Calculated properties

compound; symmetry; method; remark; result
K2 Na1 Ta1 Te4; No. 121; r2SCAN+rVV10; -; "energy above hull (E_hull) 16 meV per atom; cohesive energy E_c 3.54 eV per atom; density 4.65 g/cm^3; ΔH_f (incl. SOC) -0.873 eV per atom"
Hf5Al2C3; R-3m; vdW-DF-C09; -; E_f -0.85 eV per atom
Ba1 Bi2 F12; No. 1; r2SCAN; signs depend on the cell's orientation; "d33 coefficient for second-harmonic generation 1.13 pm/V; d32 coefficient for second-harmonic generation 0.82 pm/V; d31 coefficient for second-harmonic generation 0.65 pm/V; d22 coefficient for second-harmonic generation 0.51 pm/V; d11 coefficient for second-harmonic generation -0.31 pm/V; d23 coefficient for second-harmonic generation 0.31 pm/V"
FePdPt2Ni4; P-4m2; EAM (force field); -; atomic volume 12.2 Å³/atom